B<sub>3</sub>NP<sub>2</sub> in #44 was studied in PET-OMAD-S (machine-learned potential), where its unit cell volume (Z = 2) equals 114.2 Å³.